First-principles data

Q: What does DFT (r2SCAN) give for As8 O11 (space group P1)?
A: The decomposition energy ΔE_d (compound minus competing phases) is 44 meV per atom.

Q: What does DFT (r2SCAN) give for Eu1 La1 O3 (space group Pnma) (remark: the magnetic order is undecided)?
A: The maximum atomic magnetic moment μ_max is 5.93 μB, the J_s is 0.88 T and the energy by which FM order is favored over the best competing order is 1 meV per magnetic atom.